DFT (r2SCAN) predicts that β-AlPt has a conventional cell volume (2 atoms) of 28.81 Å³.
DFT (PBEsol) predicts that rock-salt cesium fluoride has a conventional cell volume of 211.4 Å³ and a number of formula units Z of 4.
MS1 predicts that SrH4O2BrCl (space group Cm) has a unit-cell volume (Z = 2) of 344.2 Å³.
DFT (r2SCAN) predicts that aluminum orthophosphate (space group I$\bar{4}$, tetragonal) has a unit-cell volume (Z = 2) of 184.9 Å³.
r²SCAN+rVV10 predicts that Br$_2$Cl$_4$PbRb$_2$ (space group I4/mmm, tetragonal) has a cell volume V of 551.9 Å³ and a number of atoms in the cell of 18.
r²SCAN+D3(BJ) predicts that MgPb$_2$I$_6$ (magnesium lead iodide) (space group C2/m, monoclinic) has a volume of the unit cell (Z = 2) of 731.8 Å³.
PET-OMAD-S (machine-learned potential) gives face-centered cubic gold a volume of the unit cell (4 atoms) of 67.75 Å³.
r²SCAN+U predicts that Cl$_8$F$_3$Mn$_2$Na$_7$ (space group R$\bar{3}$m, rhombohedral) has a cell volume (hexagonal axes, 60 atoms) of 1225 Å³.
DFT (PBEsol) predicts that titanium trialuminide (space group Fm$\bar{3}$m, cubic) has a conventional cell volume of 254.9 Å³ and a number of atoms in the cell of 16.
DFT (r2SCAN) predicts that trirutile cobalt tantalate has a unit cell volume (18 atoms) of 206.1 Å³.
DFT (r2SCAN) predicts that LaTiO3 (space group P3m1) has a unit cell volume (5 atoms) of 66.21 Å³ and a volume per atom of 13.24 Å³.
PET-OMat-S (machine-learned potential) predicts that Ru3Ni2Cu (space group C2) has a unit-cell volume of 150.7 Å³, a number of formula units Z of 2 and a volume per atom of 12.56 Å³.
DFT (r2SCAN) gives Fe$_3$Ga$_3$HfRh$_3$Ti$_2$ (space group Imm2, orthorhombic) a unit cell volume of 322.8 Å³ and a number of formula units Z of 2.
PET-OMat-S (machine-learned potential) predicts that KCu$_2$NbSe$_4$ (potassium copper niobium selenide) (space group Ama2, orthorhombic) has a volume of the unit cell (Z = 4) of 858.0 Å³ and a volume per atom of 26.81 Å³.
r²SCAN+rVV10 gives Pb2Se5 (space group P1) a unit cell volume of 193.3 Å³, a number of formula units Z of 1 and a volume per atom of 27.62 Å³.
DFT-LDA predicts that rock-salt ZrN (space group Fm-3m) has a unit cell volume (Z = 4) of 91.84 Å³.